r2SCAN+rVV10 gives CsPdNpSe3 (Cmcm) a Drude plasma frequency of 1.58 eV, an RMS Fermi velocity of 2.61 ×10⁵ m/s, a ρ_0 × λ of 55.4 ×10⁻¹⁶ Ω m², an ω_p,min of 0.28 eV, a Drude plasma energy (maximum over directions) of 2.05 eV and a product of bulk resistivity and mean free path (ρ_0λ) along the optimal axis of 33.9 ×10⁻¹⁶ Ω m².
r2SCAN + spin-orbit coupling predicts that Cu4Mo5O17 (P-1) (remark: The undoped crystal's own electrons and holes change the coefficient by 10 μV/K or more up to 10¹⁸ per cm³ at 600 K and up to 10²⁰ at 900 K, and the second set's often at heavier doping and lower temperature too. Those values, of which some even have their sign reversed, hang on the gap, and on giving electrons and holes the same relaxation time. r2SCAN usually makes a gap too narrow. HSE06 gives these bands a gap of 1.66 eV; The holes are so heavy that they may hop rather than move in bands, which the calculation assumes) has a carrier concentration n = p in the undoped material at 600 K of 2.8e+17 cm⁻³ and a carrier concentration n = p in the undoped material at 900 K of 8.9e+18 cm⁻³.
r2SCAN gives gallium orthoniobate (C2/m) a m_e* of 1.80 m_e.
In the lab, Co2FeAl (Fm-3m) shows a saturation magnetisation of 1.23 T (bulk). r2SCAN predicts that Co2FeAl (P4/mmm) has a net magnetization of 1.28 T and a spin polarisation P(E_F) of 80 %.